Task: estimate the r²SCAN result for CdAlSbTe (space group R3m).
Answer: optical dielectric constant calculated with r2SCAN 8.96

Q: What does r²SCAN give for MgCd7Se8 (space group No. 216)?
A: The optical dielectric constant calculated with r2SCAN is 6.12.

Q: What does r²SCAN give for BiCd2O2(AsO4) (space group No. 36)?
A: The optical dielectric constant calculated with r2SCAN is 4.16.

Task: estimate the r²SCAN result for CaV2O6 (space group C2/m).
Answer: optical dielectric constant calculated with r2SCAN 3.74

Q: What does r²SCAN give for Sr2PbTiO6 (space group No. 14)?
A: The optical dielectric constant calculated with r2SCAN is 5.27.

Task: estimate the r²SCAN result for MgBe2Se3 (space group No. 36).
Answer: optical dielectric constant calculated with r2SCAN 5.16

In experiments on ZnTe (F-43m), the electronic permittivity is 7.28 (sphalerite).
Q: What does r²SCAN give for ZnTe?
A: The optical dielectric constant calculated with r2SCAN is 7.82.